Compound & Space group & lab value & Method & Result \\
\hline
chalcopyrite ZnSiP2 & I-42d & density = 3.391 g/cm³ (chalcopyrite, X-ray) & r2SCAN & energy above the convex hull 0.0 meV/atom; cohesion energy 3.63 eV atom⁻¹; density 3.41 g/cc \\
SbH & C2/m & - & r2SCAN+rVV10 & effective mass of holes in the a direction 0.26 mₑ; effective mass of holes in the b direction 0.26 mₑ \\
CsSrH2F & P4/mmm & - & r2SCAN & electron effective mass m$_n$* (density of states) 0.47 mₑ; electron effective density of states (Nc) at 300 K 8e+18 cm⁻³; splitting between the lowest and second-lowest conduction bands 1.43 eV; effective mass of a hole (m*$_h$) 1.0 mₑ; m$_h$* (DOS) 1.9 mₑ; 300 K effective density of valence-band states N$_V$ 6.5e+19 cm⁻³ \\
ZnMnAs$_2$O$_7$ & P2$_1$/c & - & r2SCAN+U & E$_f$ -1.7 eV atom⁻¹ \\